Crystal	Symmetry	System	Functional	Remark	Result
β-gallium sesquioxide	C2/m	Si_Ga–N_O complex	HSE06 hybrid DFT	N_O–Si_Ga(+5) is lower with its parts further apart; N_O–Si_Ga(+5) has rearranged away from the named sites; the host may rearrange around N_O–Si_Ga(+5); N_O–Si_Ga(+5) may not be converged	metastable (4+/5+) defect level above the top of the valence band 1.17 eV; metastable (4+/5+) defect level below the bottom of the conduction band 3.02 eV
baddeleyite-type hafnium(IV) oxide	-	H_i–V_Hf complex	HSE06 hybrid DFT	-	metastable (2-/-) defect level above the top of the valence band 2.03 eV; metastable (2-/-) defect level below the bottom of the conduction band 3.66 eV; metastable (3-/2-) defect level above the top of the valence band 1.55 eV; metastable (3-/2-) defect level below the bottom of the conduction band 4.14 eV
hexagonal La2O3	P-3m1	C on O's site	PBE0	the host may rearrange around C_O(+4)	metastable (3+/4+) defect level above the top of the valence band 3.59 eV